DFT results

derived from AMSET without the carriers' screening of phonons (r2SCAN's bands fitted to HSE06's, with spin-orbit coupling), and from the phonons' Boltzmann equation (r2SCAN) run on orthorhombic Cu3HgZn2GaSiTe8 (space group P222, #16) finished: peak figure of merit with holes at 600 K for the lattice scaled from 300 K = 0.52
r2SCAN run on monoclinic lithium terbium tetraphosphate (LiTbP4O12) (space group C2/c, #15) finished: electron Frohlich coupling = 2.42, electron polaron binding = 172 meV, electron polaron mass = 0.86 m_e, hole Frohlich coupling = 12.7, mean longitudinal polar phonon = 69 meV
PBEsol run on monoclinic TaNb2Ru8Co (space group Cm, #8), -0.5% biaxial strain parallel to (001) finished: volume = 14 Å³/atom
r2SCAN run on tetragonal Y5PSe4 (space group I4/mmm, #139) finished: plasma frequency = 4.52 eV, rms Fermi velocity = 6.79 ×10⁵ m/s, resistivity times mean free path = 17.1 ×10⁻¹⁶ Ω m², lowest plasma frequency = 3.13 eV, highest plasma frequency = 5.08 eV, resistivity times mean free path along best axis = 13.9 ×10⁻¹⁶ Ω m²